DFT results

Pb₂ZrO₂Se₂ in I4/mmm, No. 139 was studied in optB88-vdW, where its hole eff. mass (directional harmonic avg.) equals 0.268 m₀.